First-principles data

Within r²SCAN with spin–orbit coupling, positive charge carriers (holes) in half-Heusler MgCuSb (remark: The undoped crystal's own electrons and holes change the coefficient by 10 μV/K or more up to 10²¹ per cm³ at 300 K, up to 10²¹ at 600 K and up to 10²¹ at 900 K, and the second set's often at heavier doping and lower temperature too. Those values hang on the overlap, and on giving electrons and holes the same relaxation time. r2SCAN can close a real gap. HSE06 gives these bands no gap) is found to have a highest power factor over relaxation time (300 K) of 1.4 ×10¹⁰ W/(m K² s), a highest power factor over relaxation time (600 K) of 5.7 ×10¹⁰ W/(m K² s) and a highest power factor over relaxation time (900 K) of 12 ×10¹⁰ W/(m K² s).
Within r²SCAN+U shifted to the HSE06 gap, TlZnVF6 [Imma, orthorhombic] is found to have a refractive index at long wavelengths of 1.58, an electronic permittivity of 2.50, a refractive index at 589 nm of 1.60, a birefringence at long wavelengths of 0.019, a birefringence at 589 nm of 0.020 and a Abbe number of 52.
Within PET-OMat-S (machine-learned potential), Sc2Zn2Sn [Cmmm, orthorhombic] is found to have a lowest optical phonon at the zone centre (negative if imaginary) of 60.38 cm⁻¹.
Within PBEsol, NiCuAsO [P4/nmm, tetragonal] is found to have a volume of 15.1 Å³ per atom.
LaAu5Ga2Sn [P4/mmm] was studied in r²SCAN (remark: metallic, and in good metals electrons carry most of the heat), where its bulk over shear modulus equals 4.82, its longitudinal sound speed equals 3.16 km/s, its transverse sound speed equals 1.27 km/s, its mean sound speed equals 1.44 km/s, its Debye temperature equals 158 K and its minimum lattice thermal conductivity equals 0.43 W/(m K).
CrAu3 [Pm-3m, cubic] (-2% isotropic strain within the (001) plane) was studied in LDA, where its density of states within about 0.2 eV of the Fermi level equals 0.476 states/eV per atom, its mean Fermi velocity equals 4.855 10⁵ m/s, its spin polarisation near the Fermi level equals 6.95 %, its largest spin moment on one atom equals 3.699 μB, its orbital moment of the most magnetic element equals -0.013 μB and its mean in-plane stress, positive in tension equals -2.136 GPa.
Sc2Te3 [P-31c, trigonal] (T = 600 K) was studied in r²SCAN+rVV10, where its frequency below which heat is carried (50%) equals 38 cm-1 and its frequency below which heat is carried (90%) equals 76 cm-1.
K2Se2S [Cmc2_1, orthorhombic] was studied in r²SCAN+rVV10, where its distance to the next valence band equals 0.09 eV.
Bi2AlSe4Br [C2/m, monoclinic] was studied in r²SCAN+rVV10, where its nearest neighbours (Al–Se) equals 2.54 Å, its nearest neighbours (Bi–Se) equals 2.78 Å and its nearest neighbours (Bi–Br) equals 3.23 Å.
Within r²SCAN+rVV10, a random alloy of Pb0.733In0.267Te [Fm-3m] is found to have a volume of 33.0 Å³ per atom.
Nb3S5 [P1, triclinic] was studied in HSE06 with spin–orbit coupling, where its undoped Seebeck coefficient with scattering by density of states (300 K) equals 94 μV/K, its undoped Seebeck coefficient with scattering by density of states (600 K) equals 72 μV/K and its undoped Seebeck coefficient with scattering by density of states (900 K) equals 59 μV/K.
Within HSE06, BaCa3Zn4Ge4 [C2/m, monoclinic] (under uniaxial strain of -2.4% in the [001] direction) is found to have a calculated band gap of 0.00 eV.
Within r²SCAN, Ir2Sn [Pnma, orthorhombic] is found to have a formation energy of 0.03 eV per atom.
Mg3Ir3Ga2 [Immm, orthorhombic] was studied in r²SCAN, where its calculated band gap with spin-orbit coupling equals 0.00 eV.
perovskite NaWO3 was studied in r²SCAN, where its formation energy equals -2.29 eV per atom.
Within r²SCAN, Fe6Pd [C2/m] is found to have a volume of 12.4 Å³ per atom.